First-principles data

r2SCANh predicts that monoclinic PbZn16Ti7O32 (C2/m) has a cell volume (112 atoms) of 1220 Å³ and a volume per atom of 10.89 Å³.